| Compound | Space group | Case | Method | Remark | Directional harmonic mean hole mass ⟨1/mh*⟩⁻¹ [mₑ] |
|---|---|---|---|---|---|
| Hf3TiS3Se5 | #6 | two-dimensional (2D) nanosheet, 2 layers thick | rVV10 | doubtful: the gap is so narrow that the bands may be inverted | 0.168 |